First-principles data

Q: What does r2SCAN+U give for Mn₃OF₈ [Cc]?
A: The local magnetic moment on O is -0.07 Bohr magnetons.

Task: estimate the r2SCAN+rVV10 result for Sr₃SnN [Cmmm].
Answer: CIE L* 68, CIE 1976 a* coordinate 0.00, CIE 1976 b* coordinate -4 and chroma (C*ab) 4

Q: What does HSE06 give for Ca₄Cu₄SbAs₃ [I4mm] (under 10 GPa)?
A: The atomic volume is 18.3 Å³/atom.

Q: What does PBEsol give for Mg4Sn3GeN8 [P1]?
A: The electron band mass is 0.17 mₑ.

Task: estimate the r2SCAN+rVV10 result for C3H4N3ORbS3 [P-1].
Answer: n(N 2p) per atom summed over filled states 3.6, occupied N 2p band center relative to the valence band maximum -5.94 eV, n(H 1s) per atom summed over filled states 0.4, occupied H 1s band center relative to the valence band maximum -8.03 eV, n(S 3p) per atom summed over filled states 4.4 and occupied S 3p band center relative to the valence band maximum -1.59 eV

Q: What does r²SCAN give for La₆YMg₅ [Cmmm]?
A: The modulus of elasticity in shear is 18.2 GPa, the Young modulus is 46.3 GPa, the Poisson's ratio (μ) is 0.27, the density is 4.49 g cm⁻³, the bulk modulus (K) is 33.4 GPa and the universal elastic anisotropy (AU) is 3.0.

Task: estimate the r²SCAN result for ScNi₂Pt [P4/mmm].
Answer: optical absorption per unit volume of a small spherical particle in water between 400 and 700 nm 9.8 μm²/μm³ and optical absorption per unit volume of a small spherical particle in water between 700 and 1350 nm 2.9 μm²/μm³

Task: estimate the r²SCAN result for Na₂SO₄ [Cmcm].
Answer: electron density-of-states effective mass 0.53 mₑ, effective density of states for electrons at T = 300 K 9.6e+18 cm^-3, energy separation to the next conduction band 2.50 eV, effective mass (holes) 3.8 mₑ, valence-band density-of-states effective mass 3.6 mₑ and effective valence band density of states (300 K) 1.7e+20 cm^-3